Simulation summary

## Ca₄GeS₅ (I4, No. 79)
PBEsol results
remark: doubtful
lattice thermal conductivity parallel to c (300 K): 3.796 W/(m·K)

## C₂SiTi (P4̄m2, No. 115), pressurized to 10 GPa
r2SCAN results
remark: doubtful: two programs disagree under PBEsol
lattice thermal conductivity parallel to c (300 K): 58.02 W/(m·K)

## Ge₅Pb (P3m1, No. 156)
r2SCAN results
remark: doubtful; metallic, and in good metals electrons carry most of the heat; the lattice part leaves out scattering by electrons, so may be too high
lattice thermal conductivity parallel to c (300 K): 8.545 W/(m·K)